Calculations on NiMnI4 [R-3m] with r2SCAN+U+rVV10 yield a G of 12.4 GPa, an elastic modulus of 31.3 GPa, a Poisson's ratio ν of 0.26, a D_calc of 5.40 g cm⁻³, a bulk modulus −V(∂P/∂V) of 18.9 GPa and a universal anisotropic index of 2.5. With r2SCAN+rVV10, we obtain for rhombohedral BaZr4Se8 [R-3m, #166] a DOS(EF) of 0.36 per eV per atom. With RPBE, we obtain for the (103) facet of tetragonal YNiP2 [I-4m2, #119] an energy of hydrogen adsorption with the revised Perdew–Burke–Ernzerhof (RPBE) functional of -0.35 eV. Calculations on monoclinic Ca2Fe2N3 [C2/m, #12] with r2SCAN meta-GGA yield a density of states within about 0.2 eV of the Fermi energy of 0.627 states/eV per atom. Calculations on hexagonal V5P3N [P63/mcm, #193] with r2SCAN meta-GGA yield a V 3d partial density of states at the Fermi level per eV per V atom of 0.96, a P 3p partial density of states at the Fermi level per eV per P atom of 0.054 and a N 2p partial density of states at the Fermi level per eV per N atom of 0.058. Calculations on the bromine vacancy (V_Br) in tetragonal RbSn2Br5 [I4/mcm, #140] (at fractional coordinates (0.16, 0.66, 0.36), position 16l) with DD-RSH-CAM yield a (+1/-1) charge transition level above the VBM of 3.11 eV and a (+1/-1) charge transition level below the CBM of 0.61 eV. With r2SCAN meta-GGA, we obtain for orthorhombic WRu3 [Imm2, #44] a C_abs/V of a small sphere in water (400–700 nm) of 6.7 μm²/μm³ and a C_abs/V of a small sphere in water (700–1350 nm) of 3.0 μm²/μm³. With r2SCAN+SOC, we obtain for holes in beta-CsPbBr3 a thermoelectric power at 900 K and a carrier density of 1e+18 cm⁻³ of 452 μV K⁻¹, a thermoelectric power at 900 K and a carrier density of 1e+19 cm⁻³ of 261 μV K⁻¹ and a thermoelectric power at 900 K and a carrier density of 1e+20 cm⁻³ of 115 μV K⁻¹. With GGA-PBEsol, we obtain for tetragonal Cs2Li4Br5Cl [I-42m, #121] an orientationally averaged electronic relative permittivity εr,∞ of 2.977, a static refractive index n(0) averaged over directions of 1.725 and a refractive index difference ne − no of -0.004. With r2SCAN+rVV10 shifted to the HSE06 gap, we obtain for triclinic C9H8O4S [P-1, #2] a principal index of refraction at λ = 589 nm with vibration direction 50° from c of 1.58, a refractive index at 589 nm in a direction 24° from the b axis of 1.98 and an index of refraction at 589 nm along a principal axis tilted 52° from a of 2.03. Calculations on monoclinic Sr2YAgTe4 [P2/m, #10] with r2SCAN meta-GGA yield an avg. NN distance at the Te site (6 neighbors) of 3.220 angstrom. With HSE06 hybrid DFT, we obtain for orthorhombic GeO2 [Ama2, #40] an E_onset (α = 10 μm⁻¹) of 6.373 eV, a reflectance (589 nm) of 5.102 %, an optical constant n at 589 nm of 1.584, an optical constant k at λ = 589 nm of 0.000, an optical constant n at 193 nm of 1.931 and an optical constant k at λ = 193 nm of 0.163. Experiment gives GeO2 (amorphous) a refractive index of 1.607 (at 589 nm).